DFT results

| Formula | Symmetry | Theory | Colour CIELAB (L*) | Colour CIELAB (a*) | Colour CIELAB (b*) | Colour CIELAB (C*) |
|---|---|---|---|---|---|---|
| AgIn$_2$ | Fm$\bar{3}$m | DFT-r2SCAN | 94 | 0.00 | -1 | 1 |
| W$_3$Mo | Fm$\bar{3}$m | DFT-r2SCAN | 79 | 0.00 | 2 | 2 |